Simulation summary

## Rb3LuF6 (Fm-3m)
r2SCAN results
cell volume V: 852.8 Å³
number of atoms in the cell: 40

## TaFe2As3 (Pnma)
r²SCAN+rVV10 results
cell volume (Z = 4): 374.6 Å³

## ordered Mo0.5W1.5Ta (Amm2)
r2SCAN results
unit cell volume (12 atoms): 197.0 Å³
volume per atom: 16.42 Å³

## Sr5Hg4Al (P4/mmm)
PBEsol results
remark: doubtful
volume of the unit cell: 302.4 Å³
number of atoms in the cell: 10
volume per atom: 30.24 Å³

## wurtzite-stannite copper zinc silicon selenide
PET-OMat-S (machine-learned potential) results
cell volume (16 atoms): 348.6 Å³

## Hf2CdN (P63/mmc)
r2SCAN results
volume of the unit cell (Z = 2): 133.8 Å³
volume per atom: 16.73 Å³

## TaMoS2Se2 (R3m)
r²SCAN+D3(BJ) results
unit cell volume (hexagonal axes, Z = 3): 355.2 Å³

## Ti2HgN2 (P4mm)
PBE results
conventional cell volume: 85.26 Å³
number of atoms in the cell: 5

## Au2In3 (P63/mmc)
r2SCAN results
conventional cell volume: 232.7 Å³
number of formula units Z: 2

## RaSiCl6 (R-3)
MS1 results
unit-cell volume (hexagonal axes): 626.5 Å³
number of formula units Z: 3

## HfTaTi2N4 (Pmm2)
r2SCAN results
conventional cell volume (Z = 1): 82.56 Å³

## TiPt5Au3 (Imm2)
r2SCAN results
cell volume: 286.1 Å³
number of atoms in the cell: 18